Computed values

When Sr3PtBi3 (C2/m) is calculated with r2SCAN+rVV10, the plasma frequency is 1.95 eV, the rms Fermi velocity is 3.43 ×10⁵ m/s, the resistivity times mean free path is 49.8 ×10⁻¹⁶ Ω m², the lowest plasma frequency is 1.49 eV, the highest plasma frequency is 2.15 eV and the resistivity times mean free path along best axis is 40.4 ×10⁻¹⁶ Ω m².
We ran GAM on caesium manganese bromide (Pm-3m) (on the lattice of CsMnCl3) and found that its mean electron mass is 0.81 m_e.
When K-struvite (KMgPO4·6H2O) is calculated with DFT-r2SCAN, the refractive indices for light polarised (along a) is 1.494, the refractive indices for light polarised (along b) is 1.496 and the refractive indices for light polarised (along c) is 1.490.
When Rb2TlCu2Cl6 (P-1) is calculated with r2SCAN+U+rVV10, the states at Fermi level with spin-orbit coupling is 0.23 per eV per atom.
When an Al_Si center in BeZnSi2P4 (I-4) (site 2b at 0 0 0.5, in the growth that favours it most) is calculated with r2SCAN with HSE06 band edges, the formation energy with Fermi level in mid gap is 0.18 eV.
When Ni7Ge (P-6m2) is calculated with DFT-r2SCAN, the volume is 10.8 Å³/atom.
When BaSc2Si3O10 (P21/m) is calculated with DFT-r2SCAN, the hole Frohlich coupling is 8.00 and the mean longitudinal polar phonon is 66 meV.
When RhNiCu2 (Pmm2) is calculated with r2SCAN-L, the net moment is 0.30 μB/atom.